Simulation summary

LaTiNO₂ (space group Pmma, no. 51); SevenNet-0 (machine-learned potential); conventional cell volume 125.1 Å³; number of formula units Z 2
InZnF₃ (space group Pm3̄m, no. 221); HSE; conventional cell volume (Z = 1) 71.85 Å³
MoCr2Co2Be18 (space group Fd-3m); r²SCAN; conventional cell volume 1685 Å³; number of atoms in the cell 184
NiCu₂Ag (space group P4/mmm, no. 123); GGA-PBE; conventional cell volume (4 atoms) 52.48 Å³
AlB2-type CrB₂; HSE06+D3; conventional cell volume (Z = 1) 23.01 Å³
B2 IrTi; PW91; conventional cell volume (2 atoms) 30.30 Å³
AlIn (space group P4/mmm, no. 123); MACE-MPA-0 (machine-learned potential); conventional cell volume (2 atoms) 43.96 Å³; volume per atom 21.98 Å³
BaSnTe₂ (space group R3̄m, no. 166); MACE-MPA-0 (machine-learned potential); conventional cell volume (hexagonal axes, 12 atoms) 461.0 Å³; volume per atom 38.42 Å³
ScBiO2I2 (space group P4mm); r2SCAN+rVV10; conventional cell volume 136.8 Å³; number of formula units Z 1
Ti₄ZnAl₅ (space group P4/m, no. 83); r²SCAN; conventional cell volume (10 atoms) 157.7 Å³; volume per atom 15.77 Å³
Au₆Ag (space group P4/mmm, no. 123); SevenNet-l3i5 (machine-learned potential); conventional cell volume (7 atoms) 137.4 Å³
BaMnNiSb₂ (space group F222, no. 22); GGA-PBEsol; conventional cell volume 464.7 Å³; number of formula units Z 4
Sc₂NCl₂ (space group P3̄m1, no. 164); rev-vdW-DF2; conventional cell volume 85.15 Å³; number of atoms in the cell 5; volume per atom 17.03 Å³
CsAlSeTe (space group Fmmm, no. 69); optB88-vdW; conventional cell volume (32 atoms) 1104 Å³
NiPt₂Te₂ (space group R3̄m, no. 166); r²SCAN; conventional cell volume (hexagonal axes, 15 atoms) 285.3 Å³
InGa₃AsSb₃ (space group Cm, no. 8); GGA-PBEsol; conventional cell volume 363.7 Å³; number of formula units Z 2
Rh₃Fe (space group P6₃/mmc, no. 194); r²SCAN (remark: doubtful); conventional cell volume 108.3 Å³; number of atoms in the cell 8; volume per atom 13.54 Å³
Sr₅Ir₄As₄Br₂F₄ (space group P4/nmm, no. 129); r2SCAN+rVV10; conventional cell volume 741.0 Å³; number of formula units Z 2
Cu2Sn2O5 (space group P1); r2SCAN+rVV10; conventional cell volume (Z = 8) 866.9 Å³
C₅H₄CuN₂O₄ (space group P2₁/c, no. 14); r2SCAN+rVV10; conventional cell volume (64 atoms) 634.2 Å³; volume per atom 9.910 Å³
MgNb₂B₆ (space group P6/mmm, no. 191); LDA; conventional cell volume 79.92 Å³; number of atoms in the cell 9
Hf3Co2RhAs3 (space group P3m1); r²SCAN; conventional cell volume (9 atoms) 151.4 Å³
AlB₅N₆ (space group R32, no. 155); GFN1-xTB (tight binding); conventional cell volume (hexagonal axes, 36 atoms) 368.8 Å³
Ba₂IrCuS₄O₂ (space group C2/m, no. 12); GGA-PBEsol; conventional cell volume (20 atoms) 372.5 Å³; volume per atom 18.62 Å³